DFT results

| crystal | space group | functional | result |
|---|---|---|---|
| Ti3GaC | #63 | r²SCAN | Drude plasma frequency 3.80 eV; rms Fermi velocity ⟨v_F²⟩^(1/2) 3.50 ×10⁵ m/s; electrical resistivity times electron MFP 12.4 ×10⁻¹⁶ Ω m²; minimum plasma frequency 2.34 eV; highest plasma frequency ωp in any direction 5.25 eV; product of bulk resistivity and mean free path (ρ0λ) along the optimal axis 6.79 ×10⁻¹⁶ Ω m² |
| La3CTe2 | C2/c | r2SCAN+rVV10 | Drude plasma frequency 2.54 eV; rms Fermi velocity ⟨v_F²⟩^(1/2) 4.09 ×10⁵ m/s; electrical resistivity times electron MFP 32.3 ×10⁻¹⁶ Ω m²; minimum plasma frequency 2.18 eV; highest plasma frequency ωp in any direction 2.71 eV; product of bulk resistivity and mean free path (ρ0λ) along the optimal axis 29.0 ×10⁻¹⁶ Ω m² |
| Y12Ni6In | #204 | r²SCAN | Drude plasma frequency 1.51 eV; rms Fermi velocity ⟨v_F²⟩^(1/2) 1.56 ×10⁵ m/s; electrical resistivity times electron MFP 37.0 ×10⁻¹⁶ Ω m²; transport spin polarisation -12 % |
| ScZrCoZn | F-43m | r²SCAN | Drude plasma frequency 3.72 eV; rms Fermi velocity ⟨v_F²⟩^(1/2) 3.96 ×10⁵ m/s; electrical resistivity times electron MFP 15.2 ×10⁻¹⁶ Ω m²; transport spin polarisation 46 % |
| CaSc5In6 | #71 | r²SCAN | Drude plasma frequency 3.04 eV; rms Fermi velocity ⟨v_F²⟩^(1/2) 3.96 ×10⁵ m/s; electrical resistivity times electron MFP 24.5 ×10⁻¹⁶ Ω m²; minimum plasma frequency 2.99 eV; highest plasma frequency ωp in any direction 3.06 eV; product of bulk resistivity and mean free path (ρ0λ) along the optimal axis 22.9 ×10⁻¹⁶ Ω m² |
| Mg2IrCu | #123 | r²SCAN | Drude plasma frequency 5.45 eV; rms Fermi velocity ⟨v_F²⟩^(1/2) 7.65 ×10⁵ m/s; electrical resistivity times electron MFP 13.4 ×10⁻¹⁶ Ω m²; minimum plasma frequency 5.37 eV; highest plasma frequency ωp in any direction 5.61 eV; product of bulk resistivity and mean free path (ρ0λ) along the optimal axis 12.6 ×10⁻¹⁶ Ω m² |
| V14MoAl | #123 | r²SCAN | Drude plasma frequency 4.73 eV; rms Fermi velocity ⟨v_F²⟩^(1/2) 2.89 ×10⁵ m/s; electrical resistivity times electron MFP 6.67 ×10⁻¹⁶ Ω m²; minimum plasma frequency 4.67 eV; highest plasma frequency ωp in any direction 4.84 eV; product of bulk resistivity and mean free path (ρ0λ) along the optimal axis 6.34 ×10⁻¹⁶ Ω m² |
| Ba3Mg7Ga4 | #12 | r²SCAN | Drude plasma frequency 2.77 eV; rms Fermi velocity ⟨v_F²⟩^(1/2) 3.88 ×10⁵ m/s; electrical resistivity times electron MFP 26.4 ×10⁻¹⁶ Ω m²; minimum plasma frequency 2.34 eV; highest plasma frequency ωp in any direction 3.24 eV; product of bulk resistivity and mean free path (ρ0λ) along the optimal axis 19.1 ×10⁻¹⁶ Ω m² |
| ZrCu3 | Fm-3m | r²SCAN | Drude plasma frequency 5.23 eV; rms Fermi velocity ⟨v_F²⟩^(1/2) 4.68 ×10⁵ m/s; electrical resistivity times electron MFP 8.89 ×10⁻¹⁶ Ω m² |
| La2RhAs2 | P63/mmc | r2SCAN+rVV10 | Drude plasma frequency 2.85 eV; rms Fermi velocity ⟨v_F²⟩^(1/2) 3.19 ×10⁵ m/s; electrical resistivity times electron MFP 26.0 ×10⁻¹⁶ Ω m²; minimum plasma frequency 0.75 eV; highest plasma frequency ωp in any direction 3.45 eV; product of bulk resistivity and mean free path (ρ0λ) along the optimal axis 18.4 ×10⁻¹⁶ Ω m² |
| Y4RhIr2 | #166 | r²SCAN | Drude plasma frequency 3.72 eV; rms Fermi velocity ⟨v_F²⟩^(1/2) 5.23 ×10⁵ m/s; electrical resistivity times electron MFP 19.1 ×10⁻¹⁶ Ω m²; minimum plasma frequency 3.67 eV; highest plasma frequency ωp in any direction 3.75 eV; product of bulk resistivity and mean free path (ρ0λ) along the optimal axis 18.9 ×10⁻¹⁶ Ω m² |
| Sc2Rh5AgB2 | #127 | r²SCAN | Drude plasma frequency 3.55 eV; rms Fermi velocity ⟨v_F²⟩^(1/2) 3.72 ×10⁵ m/s; electrical resistivity times electron MFP 15.4 ×10⁻¹⁶ Ω m²; minimum plasma frequency 2.31 eV; highest plasma frequency ωp in any direction 5.22 eV; product of bulk resistivity and mean free path (ρ0λ) along the optimal axis 6.91 ×10⁻¹⁶ Ω m² |
| MgAu2ZnAl | #156 | r²SCAN | Drude plasma frequency 6.09 eV; rms Fermi velocity ⟨v_F²⟩^(1/2) 10.7 ×10⁵ m/s; electrical resistivity times electron MFP 14.6 ×10⁻¹⁶ Ω m²; minimum plasma frequency 5.76 eV; highest plasma frequency ωp in any direction 6.25 eV; product of bulk resistivity and mean free path (ρ0λ) along the optimal axis 14.1 ×10⁻¹⁶ Ω m² |
| Zr3Mn2 | #15 | r²SCAN | Drude plasma frequency 2.39 eV; rms Fermi velocity ⟨v_F²⟩^(1/2) 2.08 ×10⁵ m/s; electrical resistivity times electron MFP 19.4 ×10⁻¹⁶ Ω m²; minimum plasma frequency 2.09 eV; highest plasma frequency ωp in any direction 2.55 eV; product of bulk resistivity and mean free path (ρ0λ) along the optimal axis 17.5 ×10⁻¹⁶ Ω m² |
| La2NiPdAs2 | #187 | r²SCAN | Drude plasma frequency 1.93 eV; rms Fermi velocity ⟨v_F²⟩^(1/2) 3.81 ×10⁵ m/s; electrical resistivity times electron MFP 54.7 ×10⁻¹⁶ Ω m²; minimum plasma frequency 0.91 eV; highest plasma frequency ωp in any direction 2.27 eV; product of bulk resistivity and mean free path (ρ0λ) along the optimal axis 41.4 ×10⁻¹⁶ Ω m² |
| Zr2Ti5Co2Zn | #127 | r²SCAN | Drude plasma frequency 2.54 eV; rms Fermi velocity ⟨v_F²⟩^(1/2) 1.95 ×10⁵ m/s; electrical resistivity times electron MFP 16.7 ×10⁻¹⁶ Ω m²; minimum plasma frequency 1.66 eV; highest plasma frequency ωp in any direction 3.73 eV; product of bulk resistivity and mean free path (ρ0λ) along the optimal axis 8.82 ×10⁻¹⁶ Ω m² |
| Hf3Zr3CoAs2 | P-62m | r²SCAN | Drude plasma frequency 3.38 eV; rms Fermi velocity ⟨v_F²⟩^(1/2) 3.57 ×10⁵ m/s; electrical resistivity times electron MFP 15.8 ×10⁻¹⁶ Ω m²; minimum plasma frequency 1.99 eV; highest plasma frequency ωp in any direction 5.13 eV; product of bulk resistivity and mean free path (ρ0λ) along the optimal axis 7.06 ×10⁻¹⁶ Ω m² |
| LaTi2Ni2 | #139 | r²SCAN | Drude plasma frequency 4.21 eV; rms Fermi velocity ⟨v_F²⟩^(1/2) 4.01 ×10⁵ m/s; electrical resistivity times electron MFP 11.4 ×10⁻¹⁶ Ω m²; minimum plasma frequency 3.89 eV; highest plasma frequency ωp in any direction 4.36 eV; product of bulk resistivity and mean free path (ρ0λ) along the optimal axis 10.7 ×10⁻¹⁶ Ω m² |
| In8GaSn5 | I-4 | r²SCAN | Drude plasma frequency 4.88 eV; rms Fermi velocity ⟨v_F²⟩^(1/2) 7.00 ×10⁵ m/s; electrical resistivity times electron MFP 15.3 ×10⁻¹⁶ Ω m²; minimum plasma frequency 4.60 eV; highest plasma frequency ωp in any direction 5.40 eV; product of bulk resistivity and mean free path (ρ0λ) along the optimal axis 13.6 ×10⁻¹⁶ Ω m² |
| Sr2PdGa7 | #115 | r²SCAN | Drude plasma frequency 4.88 eV; rms Fermi velocity ⟨v_F²⟩^(1/2) 7.94 ×10⁵ m/s; electrical resistivity times electron MFP 17.3 ×10⁻¹⁶ Ω m²; minimum plasma frequency 3.41 eV; highest plasma frequency ωp in any direction 5.46 eV; product of bulk resistivity and mean free path (ρ0λ) along the optimal axis 14.0 ×10⁻¹⁶ Ω m² |
| Ni2AsTe | #187 | r²SCAN | Drude plasma frequency 5.70 eV; rms Fermi velocity ⟨v_F²⟩^(1/2) 5.72 ×10⁵ m/s; electrical resistivity times electron MFP 9.24 ×10⁻¹⁶ Ω m²; minimum plasma frequency 5.63 eV; highest plasma frequency ωp in any direction 5.82 eV; product of bulk resistivity and mean free path (ρ0λ) along the optimal axis 8.72 ×10⁻¹⁶ Ω m² |
| Na4Pu3ZrS8 | #166 | r²SCAN | Drude plasma frequency 0.80 eV; rms Fermi velocity ⟨v_F²⟩^(1/2) 1.04 ×10⁵ m/s; electrical resistivity times electron MFP 103 ×10⁻¹⁶ Ω m²; minimum plasma frequency 0.45 eV; highest plasma frequency ωp in any direction 0.92 eV; product of bulk resistivity and mean free path (ρ0λ) along the optimal axis 76.5 ×10⁻¹⁶ Ω m² |
| Ba2Au6ZnSi | #225 | r²SCAN | Drude plasma frequency 4.69 eV; rms Fermi velocity ⟨v_F²⟩^(1/2) 8.99 ×10⁵ m/s; electrical resistivity times electron MFP 21.0 ×10⁻¹⁶ Ω m² |
| Pd4AuBi | #12 | r²SCAN | Drude plasma frequency 4.88 eV; rms Fermi velocity ⟨v_F²⟩^(1/2) 5.99 ×10⁵ m/s; electrical resistivity times electron MFP 13.3 ×10⁻¹⁶ Ω m²; minimum plasma frequency 4.10 eV; highest plasma frequency ωp in any direction 5.32 eV; product of bulk resistivity and mean free path (ρ0λ) along the optimal axis 10.8 ×10⁻¹⁶ Ω m² |
| LaRh3Sn2 | P6mm | r²SCAN | Drude plasma frequency 4.46 eV; rms Fermi velocity ⟨v_F²⟩^(1/2) 7.21 ×10⁵ m/s; electrical resistivity times electron MFP 18.4 ×10⁻¹⁶ Ω m²; minimum plasma frequency 3.24 eV; highest plasma frequency ωp in any direction 6.21 eV; product of bulk resistivity and mean free path (ρ0λ) along the optimal axis 10.5 ×10⁻¹⁶ Ω m² |
| BaIn3Bi3 | R-3 | r2SCAN+rVV10 | Drude plasma frequency 3.08 eV; rms Fermi velocity ⟨v_F²⟩^(1/2) 7.12 ×10⁵ m/s; electrical resistivity times electron MFP 39.0 ×10⁻¹⁶ Ω m²; minimum plasma frequency 0.80 eV; highest plasma frequency ωp in any direction 3.73 eV; product of bulk resistivity and mean free path (ρ0λ) along the optimal axis 26.8 ×10⁻¹⁶ Ω m² |
| FeNi2Zn | #139 | r²SCAN | Drude plasma frequency 6.25 eV; rms Fermi velocity ⟨v_F²⟩^(1/2) 7.63 ×10⁵ m/s; electrical resistivity times electron MFP 11.0 ×10⁻¹⁶ Ω m²; minimum plasma frequency 5.86 eV; highest plasma frequency ωp in any direction 6.96 eV; product of bulk resistivity and mean free path (ρ0λ) along the optimal axis 8.67 ×10⁻¹⁶ Ω m² |
| ScTaNb4 | P-1 | r²SCAN | Drude plasma frequency 4.79 eV; rms Fermi velocity ⟨v_F²⟩^(1/2) 3.77 ×10⁵ m/s; electrical resistivity times electron MFP 8.60 ×10⁻¹⁶ Ω m²; minimum plasma frequency 3.80 eV; highest plasma frequency ωp in any direction 5.79 eV; product of bulk resistivity and mean free path (ρ0λ) along the optimal axis 6.20 ×10⁻¹⁶ Ω m² |
| CaTiIr | #129 | r²SCAN | Drude plasma frequency 2.97 eV; rms Fermi velocity ⟨v_F²⟩^(1/2) 2.40 ×10⁵ m/s; electrical resistivity times electron MFP 14.9 ×10⁻¹⁶ Ω m²; minimum plasma frequency 1.94 eV; highest plasma frequency ωp in any direction 3.38 eV; product of bulk resistivity and mean free path (ρ0λ) along the optimal axis 11.8 ×10⁻¹⁶ Ω m² |
| Y4Mg | R-3m | r²SCAN | Drude plasma frequency 2.57 eV; rms Fermi velocity ⟨v_F²⟩^(1/2) 3.22 ×10⁵ m/s; electrical resistivity times electron MFP 25.4 ×10⁻¹⁶ Ω m²; minimum plasma frequency 1.37 eV; highest plasma frequency ωp in any direction 2.99 eV; product of bulk resistivity and mean free path (ρ0λ) along the optimal axis 19.0 ×10⁻¹⁶ Ω m² |
| Ni7AlSb2P2 | #139 | r²SCAN | Drude plasma frequency 4.28 eV; rms Fermi velocity ⟨v_F²⟩^(1/2) 6.25 ×10⁵ m/s; electrical resistivity times electron MFP 17.7 ×10⁻¹⁶ Ω m²; minimum plasma frequency 2.26 eV; highest plasma frequency ωp in any direction 5.00 eV; product of bulk resistivity and mean free path (ρ0λ) along the optimal axis 13.3 ×10⁻¹⁶ Ω m² |
| Mg2InN | R-3m | r²SCAN | Drude plasma frequency 5.10 eV; rms Fermi velocity ⟨v_F²⟩^(1/2) 8.91 ×10⁵ m/s; electrical resistivity times electron MFP 19.5 ×10⁻¹⁶ Ω m²; minimum plasma frequency 1.99 eV; highest plasma frequency ωp in any direction 6.08 eV; product of bulk resistivity and mean free path (ρ0λ) along the optimal axis 14.3 ×10⁻¹⁶ Ω m² |